{"compound": "Rb2NaLiTe2", "space_group": "Ibam", "method": "r²SCAN+rVV10", "unit cell volume (24 atoms) [Å³]": 821.5, "volume per atom [Å³]": 34.23}
{"compound": "Pb3CdTeS3", "space_group": "Pmmm", "method": "r²SCAN+rVV10+SOC", "unit cell volume [Å³]": 214.1, "number of atoms in the cell": 8}